Calculated properties

| compound | space group | case | measured | theory | remark | result |
|---|---|---|---|---|---|---|
| RbSbBrF$_{3}$ | No. 2 | holes | - | HSE06 + SOC | The holes are so heavy that they may hop rather than move in bands, which the calculation assumes | Seebeck coefficient at 600 K (doping 1e+18 per cm³) 768 μV/K; Seebeck coefficient at 600 K (doping 1e+19 per cm³) 570 μV/K; Seebeck coefficient at 600 K (doping 1e+20 per cm³) 371 μV/K; Seebeck coefficient at 600 K (doping 1e+21 per cm³) 166 μV/K |
| Pb3O4 | Pbam | Sn substituting for Pb (site 1 of 2), 1 in 12 | undoped Pb3O4 (red lead, P42/mbc): band gap = 2.14 eV | HSE06 | - | calculated widest gap near the Fermi level 1.995 eV; calculated gap between filled and empty levels 1.995 eV |
| RbCl$_{2}$ | No. 139 | biaxially strained by +3% in the (110) plane, cell otherwise fixed | - | r2SCAN | - | energy relative to the unstrained cell 4.434 meV/atom; mean in-plane stress, positive in tension 0.618 GPa |
| Fe5Sn | P-3m1 | - | - | PBEsol | - | energy of formation 0.03 eV/atom |
| Ba$_{3}$NSe | No. 15 | - | - | r2SCAN+rVV10 | - | shear modulus 10.8 GPa; Young's modulus 28.2 GPa; Poisson ratio 0.30; density 4.68 g/cm³; hydrostatic bulk modulus 22.2 GPa; universal anisotropy index 0.82 |
| ZrNb$_{14}$W | No. 65 | - | - | r2SCAN | - | unscreened plasma energy of free electrons 6.79 eV; least unscreened plasma energy over polarisations 6.15 eV; lowest plasmon 10.50 eV; plasmonic quality −ε1/ε2 at 633 nm 0.17; sunlight absorbed by an opaque piece 30 %; daylight through a 10 nm film 23 % |
| Ti$_{2}$Fe$_{2}$Ir$_{2}$ZnAl | No. 115 | Mössbauer hyperfine parameters of 193Ir | - | r2SCAN | - | isomer shift against Ir metal (Ir) 0.97 mm/s |
| Sr3Pd2P4 | C2/m | - | - | r2SCAN | - | highest phonon energy 47 meV |